HSE06 gives Li3Y2ScS6 (C2/m) a calculated energy gap of 2.8 eV.

HSE06 gives Fe3CuN (Pm-3m) a calculated energy gap of 0.0 eV.

r2SCAN gives intermetallic PaZrCo (#127) a calculated energy gap of 0.0 eV.

HSE06 gives hafnium zirconium platinum telluride (HfZrPtTe₆) (#8) a calculated energy gap of 0.4 eV.

r2SCAN predicts that intermetallic Sr₂Ag₃ZnAl₄ (#115) has a calculated energy gap of 0.0 eV.

TPSSh predicts that Hg₂ZnS₂Se (#36) has a calculated energy gap of 0.9 eV.

HSE06 predicts that Cr(SeO3)2 (P21/c) has a calculated energy gap of 1.9 eV.

HSE06 gives silver gold oxide (AgAuO₂) (#98) a calculated energy gap of 0.6 eV.

r2SCAN+rVV10 gives lanthanum tin antimonide (La₅Sn₂Sb₂) (#64) a calculated energy gap of 0.0 eV.

N12-SX gives a free-standing 2D crystal of PbFI a calculated energy gap of 3.3 eV.

HSE06 gives strontium gallium phosphide (Sr₅Ga₂P₆) (#55) a calculated energy gap of 0.7 eV.

HSE06 gives CaYCuTe3 (Cmcm) a calculated energy gap of 1.1 eV.